Simulation summary

- Cd₂Na₂RbKTe₄ (space group C222): r2SCAN+D3(BJ) average volume per atom 33.4 Å^3/atom
- Ir₁₀Ta₅Hf (space group P2/m): PBEsol average volume per atom 15.4 Å^3/atom
- Zn₄Pd₃Mn (space group P4/mmm): r2SCAN average volume per atom 14.0 Å^3/atom
- HfGeSe₄ (space group I4₁/a), +2.4% uniaxial strain along [100]: PBEsol average volume per atom 22.5 Å^3/atom
- PdSm₂O₄ (space group I4/mmm): r2SCAN average volume per atom 13.6 Å^3/atom
- CuHfZr (space group P4/mmm): PBEsol average volume per atom 18.4 Å^3/atom
- CrEuF₅ (space group P2₁/c): r2SCAN+U average volume per atom 15.3 Å^3/atom
- In₃Au₄Sb₃ (space group P3m1), -2% biaxial strain in the (0001) plane: SevenNet-l3i5 (machine-learned potential) average volume per atom 24.7 Å^3/atom